Calculated properties

yttrium cobalt iridium phosphide Y2CoIr4P3 (space group P-4m2, #115); r2SCAN + spin-orbit coupling; orbital magnetic moment of cobalt with spins along c 0.079 μB; orbital magnetic moment of cobalt with spins along the a axis 0.122 μB